{"compound": "YScS3", "space_group": "Pnma", "system": "Mg on Sc's site", "method": "r2SCAN, against HSE06's band edges", "dopant acceptor level above the VBM [eV]": 0.09, "energy separation between the deepest defect level and the nearest band edge [eV]": 0.09}